Simulation summary

Mg3RhAg2In3 [P-62m, No. 189]
functional: r2SCAN meta-GGA
(ρλ)_max (worst transport axis): 22.1 ×10⁻¹⁶ Ω m²

LaPtGe2 [Cmcm]
functional: r2SCAN meta-GGA
near-Fermi-level density of states (DOS, window half-width ≈ 0.4 eV): 0.355 states/eV per atom

Mg2Co3O8 [P63mc, No. 186]
functional: r²SCAN+U
magnesium phonon band centre: 342 1/cm
cobalt phonon band centre: 358 1/cm
oxygen phonon band centre: 506 1/cm

AgPN2 [I-42d], at 300 K
functional: r2SCAN meta-GGA
frequency below which phonons contribute 50% of κ_L: 58 1/cm
frequency below which phonons contribute 90% of κ_L: 385 1/cm

Mg2IrPd [Fm-3m, No. 225]
functional: r2SCAN meta-GGA
reflectivity for light of wavelength 450 nm: 61 %
reflectivity for light of wavelength 550 nm: 63 %
reflectivity for light of wavelength 633 nm: 67 %
reflectivity for light of wavelength 650 nm: 67 %

BaAl2Se4 [Cccm, No. 66]
functional: r²SCAN+rVV10
valence-band separation E_v1 − E_v2: 0.00 eV

Ca3Ni6PdB2 [R-3m, No. 166]
functional: r2SCAN meta-GGA
ε″ (interband, 3 eV): 8.6
ε″ (interband, 5 eV): 6.2

PdInF6 [P21/c, No. 14]
functional: r2SCAN meta-GGA
formation energy from the elements: -2.12 eV atom⁻¹

K3Na2SnP3 [Cmce, No. 64]
functional: r²SCAN+rVV10
hole mass along the a-axis: 1.5 m₀
hole eff. mass (b direction): 2.8 m₀
m_h* (∥ c): 3.7 m₀

ZnMnCr4Se8 [F-43m, No. 216]
functional: r2SCAN meta-GGA
Curie temperature: 157 K
magnetic transition temperature from mean-field theory (MFT): 259 K
paramagnetic Curie temperature θ_p: 230 K
spin-wave bandwidth: 69 meV
spin-wave exchange stiffness D: 49 meV Å²
exchange stiffness: 1.1 pJ/m

V3O2F5 [Immm], at 600 K
functional: r²SCAN+U
grain-interior phonon thermal conductivity parallel to a at 100 nm grain size: 4.3 W/mK
phonon thermal conductivity in the b direction inside one 100 nm grain: 3.7 W/mK
lattice thermal conductivity along the c axis within a single 100 nm grain: 1.6 W/mK

(H3O)ReO4 [P-1]
functional: r²SCAN+rVV10
n-type DOS effective mass: 6.0 m₀
300 K effective density of conduction-band states N_C: 3.7e+20 cm⁻³
gap to the next-higher conduction band: 0.04 eV
m_h*: 6.4 m₀
density of states effective mass of holes: 9.0 m₀
VB effective density of states at 300 K: 6.7e+20 cm⁻³

AgGa0.733Al0.267O2 [R-3m], random alloy
functional: HSE06 hybrid DFT
theoretical fundamental gap including spin–orbit effects: 2.24 eV
theoretical bowing parameter b of the energy gap: -0.08 eV

amorphous Ge0.3333O0.6667, In atom occupying a Ge site, site average
functional: r2SCAN meta-GGA
remark: the same calculation in HSE06 failed its lab check; a learned potential made the glass; only 2 of 6 sites gave a value
E(-1/-2) - E_VBM: 4.96 eV

YAgSeS [Cmm2, No. 35], at a temperature of 300 K
functional: r2SCAN meta-GGA
grain-interior phonon thermal conductivity parallel to a at 100 nm grain size: 1.3 W/mK
phonon thermal conductivity in the b direction inside one 100 nm grain: 1.2 W/mK
lattice thermal conductivity along the c axis within a single 100 nm grain: 1.1 W/mK

CoRu2Ga3 [P4/mmm, No. 123]
functional: r2SCAN meta-GGA
ε″ (interband, 0.5 eV): 66
ε″ (interband, 0.75 eV): 31
ε″ (interband, 1 eV): 21
ε″ (interband, 1.25 eV): 15
ε″ (interband, 1.5 eV): 12
ε″ (interband, 2 eV): 12